First-principles data

amorphous B55Mg29Ca16 oxide by r2SCAN+rVV10 (remark: a learned potential made the glass) => mass per unit volume 2.653 g/cm3, elastic modulus (E) 76.260 GPa, average cation coordination number 4.298, avg. bond length 1.874 Å, energy of formation -2.827 eV atom⁻¹
ZnZr2 (I4/mcm) by r²SCAN => crystal density 6.87 g/cm3, formation energy ΔE_cp relative to the most competing phases 4 meV/atom, DOS at the Fermi level 0.77 per eV per atom
BeCu2SnSe4 (Ama2) by r²SCAN => crystal density 5.453 g/cm3, mean nearest-neighbor separation 2.323 Å, lattice constant a 7.872 Å, lattice parameter b 7.987 Å, c lattice constant 11.06 Å
Nb2Bi4O11 (P-1) by r²SCAN => crystal density 8.02 g/cm3, formation energy ΔE_cp relative to the most competing phases -2 meV/atom, cohesive energy of the solid 5.14 eV atom⁻¹
SnC2NH8I3 (Pm) by optB86b-vdW => crystal density 3.44 g/cm3, formation energy ΔE_cp relative to the most competing phases 40 meV/atom
Ga6IrTeSe (P-6) by r²SCAN => crystal density 7.479 g/cm3, mean nearest-neighbor separation 2.641 Å
Hf0.89La0.11O1.803N0.095 glass by r2SCAN+rVV10 (remark: a learned potential made the glass) => volumetric mass density 9.17 g/cm3
Si0.71B0.29O0.742N0.742 glass by r2SCAN+rVV10 (remark: a learned potential made the glass) => mass per unit volume 2.498 g/cm3, elastic modulus (E) 131 GPa, average cation coordination number 3.65, avg. bond length 1.628 Å, energy of formation -1.80 eV atom⁻¹
Fe50Co30B20 glass by r²SCAN (remark: a learned potential made the glass) => mass per unit volume 7.684 g/cm3, average number of nearest neighbors per atom 12.175, avg. bond length 2.445 Å, energy of formation 0.004 eV atom⁻¹
34.2In2O3-65.8SnO2 glass (mol%) by r2SCAN+rVV10 (remark: a learned potential made the glass) => volumetric mass density 6.81 g/cm3
Zn5In2Sn5N12 (Cm) by r2SCAN+rVV10 => crystal density 6.64 g/cm3, formation energy ΔE_cp relative to the most competing phases 35 meV/atom, cohesive energy of the solid 3.81 eV atom⁻¹
Co62P24Si14 glass by r²SCAN (remark: a learned potential made the glass) => mass per unit volume 7.203 g/cm3, average number of nearest neighbors per atom 11.43, avg. bond length 2.467 Å, energy of formation -0.255 eV atom⁻¹
Sr2MoOS3 (P4/mmm) by r²SCAN => crystal density 4.33 g/cm3, formation energy ΔE_cp relative to the most competing phases 291 meV/atom, cohesive energy of the solid 4.79 eV atom⁻¹, DOS at the Fermi level 0.28 per eV per atom
Ti9C2O4 (P-3c1) by r²SCAN => crystal density 5.06 g/cm3, formation energy ΔE_cp relative to the most competing phases 66 meV/atom, cohesive energy of the solid 6.39 eV atom⁻¹, DOS at the Fermi level 0.45 per eV per atom
Nb31C32 (Pm-3m) by PBEsol => crystal density 7.73 g/cm3, formation energy ΔE_cp relative to the most competing phases 72 meV/atom, DOS at the Fermi level 0.36 per eV per atom
Sr2CuGa3 (P6/mmm) by r²SCAN => crystal density 4.96 g/cm3, cohesive energy of the solid 3.09 eV atom⁻¹, DOS at the Fermi level 0.672 per eV per atom
CsSc4S6 (P2/m) by r²SCAN => crystal density 3.07 g/cm3, formation energy ΔE_cp relative to the most competing phases 25 meV/atom, cohesive energy of the solid 5.26 eV atom⁻¹, DOS at the Fermi level 0.30 per eV per atom
NaSr2O5P (I4/mcm) by r²SCAN => crystal density 4.04 g/cm3, formation energy ΔE_cp relative to the most competing phases 77 meV/atom, cohesive energy of the solid 5.28 eV atom⁻¹
Au2TiSi (P21/m) by r²SCAN => crystal density 11.99 g/cm3, formation energy ΔE_cp relative to the most competing phases 42 meV/atom, cohesive energy of the solid 4.41 eV atom⁻¹, DOS at the Fermi level 0.31 per eV per atom
InCsTe2 (I-42d) by r²SCAN => crystal density 4.71 g/cm3, formation energy ΔE_cp relative to the most competing phases 53 meV/atom, cohesive energy of the solid 2.79 eV atom⁻¹
SmScSeS2 (Pna21) by r²SCAN => crystal density 4.93 g/cm3, formation energy ΔE_cp relative to the most competing phases -1 meV/atom
W56N39Si5 glass by r²SCAN (remark: a learned potential made the glass) => volumetric mass density 13.9 g/cm3
87.6SiO2–6.2Al2O3–6.2Ta2O5 glass (mol%) by a learned potential => density (d) 2.756 g/cm3, atomic number density 64.819 atoms/nm³, average cation coordination number 4.106
Fe50Ni26B24 glass by r²SCAN (remark: a learned potential made the glass) => mass per unit volume 7.581 g/cm3, average number of nearest neighbors per atom 12, avg. bond length 2.420 Å, energy of formation -0.026 eV atom⁻¹